Crystal & Symmetry & Functional & RI at 589 nm (polarization ⊥ c) & Refractive index along the c axis at 589 nm \\
\hline
Tl2MgSnS4 & I-42m & r2SCAN+rVV10 shifted to the HSE06 gap & 2.85 & 2.95 \\